Compound  Symmetry  Theory  Result
Sn4Ge4SeSTe6  Pm  DFT-LDA  cell volume V (16 atoms) 425.6 Å³
TiNb4C4  I4/m  r2SCAN meta-GGA  cell volume (Z = 2) 221.0 Å³; volume per atom 12.28 Å³
Ti6In6PN2  C2/m  GGA-PBEsol  unit cell volume 518.1 Å³; number of atoms in the cell 30; volume per atom 17.27 Å³
LiTi<sub>8</sub>O<sub>13</sub>  R-3  GFN1-xTB (tight binding)  volume of the conventional unit cell (hexagonal axes, Z = 3) 622.0 Å³; volume per atom 9.424 Å³
AgScMoO<sub>5</sub>  P-4  r2SCAN meta-GGA  unit-cell volume (Z = 4) 638.1 Å³
Zr<sub>3</sub>TiPd<sub>12</sub>  P-3m1  GGA-PBEsol  unit cell volume (16 atoms) 245.7 Å³; volume per atom 15.35 Å³
SnPSe  Pnna  rev-vdW-DF2  unit cell volume 656.9 Å³; number of atoms in the cell 24
MoPt<sub>4</sub>  I4/m  LAK  unit cell volume 158.3 Å³; number of formula units Z 2; volume per atom 15.83 Å³
PtAu<sub>2</sub>In  I-4m2  r2SCAN+SOC  unit cell volume 139.2 Å³; number of atoms in the cell 8; volume per atom 17.40 Å³
IrPt  Cmmm  GGA-PBEsol  volume of the unit cell (Z = 2) 59.33 Å³
HfAu4Zn3  P4/mmm  r2SCAN meta-GGA  unit cell volume (Z = 1) 133.5 Å³
MnGa<sub>15</sub>As<sub>15</sub>Se  R3m  r2SCAN meta-GGA  conventional cell volume (hexagonal axes) 2200 Å³; number of formula units Z 3; volume per atom 22.92 Å³
tetragonal barium tin tetrafluoride  -  r2SCAN+U  volume of the conventional unit cell (12 atoms) 208.7 Å³
Cd<sub>2</sub>Nb<sub>2</sub>O<sub>7</sub>  C2/m  GGA-PBEsol  cell volume V (Z = 2) 337.6 Å³
Fe<sub>8</sub>O<sub>9</sub>  P-1  r2SCAN+U  volume of the conventional unit cell (34 atoms) 358.4 Å³
Mg<sub>2</sub>FeH<sub>6</sub>  Fm-3m  MACE-MPA-0 (machine-learned potential)  unit cell volume (Z = 4) 259.3 Å³
Ni(CH<sub>3</sub>O<sub>2</sub>N<sub>2</sub>)<sub>2</sub>·2H<sub>2</sub>O  C2/c  r2SCAN+U+rVV10  unit cell volume (Z = 4) 755.3 Å³
Y<sub>2</sub>Ga  I4/mmm  MACE-MPA-0 (machine-learned potential)  volume of the unit cell (Z = 2) 160.3 Å³; volume per atom 26.72 Å³
MgAu<sub>4</sub>Al<sub>3</sub>  R3  r2SCAN meta-GGA  unit cell volume (hexagonal axes, 24 atoms) 400.8 Å³; volume per atom 16.70 Å³
ZrZnPbAl  Pmmm  GGA-PBEsol  cell volume 77.02 Å³; number of formula units Z 1
In<sub>2</sub>AlP<sub>3</sub>  P3m1  DFT-LDA  unit cell volume 138.3 Å³; number of atoms in the cell 6
MgHg<sub>7</sub>S<sub>4</sub>Se<sub>4</sub>  P3m1  GGA-PBEsol  cell volume 431.0 Å³; number of formula units Z 1
cubic HfO2  Fm-3m  SevenNet-l3i5 (machine-learned potential)  volume of the conventional unit cell 130.8 Å³; number of formula units Z 4
Ag2Hg2US6  C2/m  r2SCAN+rVV10  conventional cell volume 510.0 Å³; number of atoms in the cell 22
La<sub>6</sub>PdCl<sub>11</sub>  C2/m  r2SCAN+rVV10  unit cell volume 1002 Å³; number of formula units Z 2; volume per atom 27.83 Å³
CaGa2SiN4  Pmn21  GGA-PBE  unit cell volume 196.0 Å³; number of formula units Z 2
TaWMo<sub>4</sub>  C2/m  r2SCAN meta-GGA  unit cell volume 192.2 Å³; number of atoms in the cell 12; volume per atom 16.02 Å³
K<sub>2</sub>Si<sub>4</sub>O<sub>9</sub> wadeite  -  HSEsol  unit cell volume 355.2 Å³; number of atoms in the cell 30
ScZr<sub>3</sub>Co<sub>2</sub>  Cmme  r2SCAN meta-GGA  volume of the unit cell (Z = 4) 446.9 Å³
CsBaFe2Cl8  C2/m  r2SCAN+U+rVV10  conventional cell volume 751.9 Å³; number of formula units Z 2
RbTl2GeS3  C2/m  r2SCAN+rVV10  cell volume V (Z = 4) 803.9 Å³; volume per atom 28.71 Å³
KLiPdCl<sub>6</sub>  P312  PET-OMat-S (machine-learned potential)  unit cell volume 250.3 Å³; number of formula units Z 1; volume per atom 27.81 Å³